Computed values

Task: estimate the r²SCAN result for Si₁₆BC₁₄N (P4̄2m).
Answer: D_calc 3.20 g/cm3 and atomisation energy per atom 6.31 eV/atom

Q: What does HSE give for Rh substituting for Ir in IrAlF6 (R-3) (1 in 4)?
A: The theoretical largest energy gap near the Fermi level is 3.485 eV and the theoretical energy gap between occupied and unoccupied states is 3.485 eV.

Task: estimate the PBE+D3 result for BaSm₂Ti₄O₁₂ (Pm).
Answer: V/N 12.2 Å³ per atom

Q: What does r²SCAN give for RbHgF4 (C2/c)?
A: The theoretical minimum direct band gap is 0.99 eV and the theoretical electronic band gap Eg with SOC included is 0.91 eV.

Q: What does r²SCAN+rVV10 give for C₁₇H₁₀F₆N₂NiOS₂ (P1̄)?
A: The n(C 2p) per atom summed over filled states is 2.6, the centre of gravity of the occupied C 2p states with respect to the top of the valence band is -5.46 eV, the n(O 2p) per atom summed over filled states is 4.6, the centre of gravity of the occupied O 2p states with respect to the top of the valence band is -3.74 eV, the n(S 3p) per atom summed over filled states is 4.2 and the centre of gravity of the occupied S 3p states with respect to the top of the valence band is -2.96 eV.

Task: estimate the r²SCAN result for a (1 1 1) slab of Ru₂MnAl (Fm3̄m) (top layer a half layer of Ru, then Mn).
Answer: workfunction 4.32 eV

Task: estimate the r²SCAN result for a (0 1 0) slab of ordered Sn₀.₂₅Ge₀.₇₅B₃ (Imm2) (remark: may be polar).
Answer: surface formation energy 1.91 J/m²

Q: What does rVV10 give for C56H62Ge2 (P-1)?
A: The formation enthalpy is -0.10 eV/atom.

Q: What does PET-OMat-S (machine-learned potential) give for BaTiV₂O₈ (P3̄m1)?
A: The softest optical mode frequency at q = 0 (negative if unstable) is 29.19 cm⁻¹.

Q: What does r²SCAN+rVV10 give for Ta(110) on an Al₄C₃(0001) substrate (remark: this method failed a lab check: work of separation)?
A: The ideal work of separation (W_sep) is 2.29 J/m².

Task: estimate the r²SCAN result for ordered K₀.₇₅Li₀.₂₅Si (Pnma).
Answer: average ħω_LO 18 meV

Q: What does PET-OMat-S (machine-learned potential) give for a neutral Hf vacancy (site 2 of 2) in BaHf4S8 (R-3m) (26-atom cell, from the pure elements)?
A: The E_form is 5.62 eV.

Q: What does r²SCAN give for InB₄O₇ (Pmn2₁) (calculated at 300 K)?
A: The median free path of the heat carriers is 7.1 nm, the median group speed of heat-conducting phonon modes is 3.1 km s⁻¹ and the κ-weighted median phonon relaxation time is 2.3 ps.

Q: What does r²SCAN+rVV10 give for Ge₃TeSe₂ (P2₁/m)?
A: The bandgap pressure coefficient αP is -11.0 meV/GPa, the theoretical change in band gap per unit volumetric strain is 0.29 eV, the theoretical direct band gap deformation potential ∂Eg,dir/∂ln V is 1.65 eV and the modulus of hydrostatic compression is 26.6 GPa.

Q: What does RPBE give for a (0 0 1) slab of Eu₂Si (Pnma)?
A: The DFT-RPBE adsorption energy E_ads of N is -1.14 eV.

Q: What does r²SCAN+rVV10 give for KLiNpTe₃ (P2₁/m)?
A: The net magnetization is 0.00 μB per atom.